When KSbO3 [Fd-3m] is calculated with r2SCAN meta-GGA, the calculated least direct gap is 2.46 eV and the calculated band gap with spin-orbit coupling is 2.15 eV. When AuSnAs [C2] is calculated with GW (G₀W₀@HSE06), the calculated least direct gap is 0.82 eV, the quasiparticle weight at valence top is 0.79 and the quasiparticle weight at conduction bottom is 0.79.